First-principles data

Formula; Symmetry; Theory; Volume per atom [A^3/atom]
Mg2Cu4SiGeS6Se2; Cm; SevenNet-0 (machine-learned potential); 20.1